Computed values

According to r2SCAN+rVV10, Fm-3m Ca(110) on Cmc21 Bi2SiO5(110) (remark: this method failed a lab check: work of separation) has an ideal work of separation (W_sep) of 3.61 J/m².
At the r2SCAN+rVV10 level, I4/mmm La2O2Te(101) on Fd-3m Ge(111) shows an ideal work of separation (W_sep) of 0.551 J/m², a minimum atom–atom distance between film and substrate of 3.26 Å and a dipole-induced potential shift at the interface of -1.88 eV.
At the r2SCAN+rVV10 level, Pd7Se4(010) [P2_12_12] on top of TiSi(110) [Pnma] shows an ideal work of separation (W_sep) of 2.61 J/m², a minimum atom–atom distance between film and substrate of 2.27 Å and a contact potential across the interface of 1.03 eV.
At the r2SCAN+rVV10 level, TiTc(110) [Pm-3m] on top of Hf2Ge(211) [I4/mcm] shows an ideal work of separation (W_sep) of 4.44 J/m², a minimum atom–atom distance between film and substrate of 2.44 Å and a contact potential across the interface of 0.226 eV.
At the r2SCAN+rVV10 level, NaCl(100) [Fm-3m] on top of SrTiO3(100) [Pm-3m] shows an ideal work of separation (W_sep) of 1.10 J/m², a minimum atom–atom distance between film and substrate of 2.53 Å and a dipole-induced potential shift at the interface of 0.293 eV.
At the r2SCAN+rVV10 level, La2SiO5(10-1) [P2_1/c] on top of Cu2CdSiS4(010) [Pmn2_1] shows an ideal work of separation (W_sep) of 0.44 J/m², a minimum atom–atom distance between film and substrate of 2.03 Å and a dipole-induced potential shift at the interface of -0.56 eV.
At the r2SCAN+rVV10 level, Ti5Si3(0001) [P6_3/mcm] on top of Sm(0001) [P6_3/mmc] shows an ideal work of separation (W_sep) of 2.84 J/m², a minimum atom–atom distance between film and substrate of 2.84 Å and a contact potential across the interface of 1.05 eV.
According to r2SCAN+rVV10, P-3m1 TiTe2(0001) on R-3m RbNdS2(10-14) (remark: this method failed a lab check: work of separation) has an ideal work of separation (W_sep) of 0.313 J/m².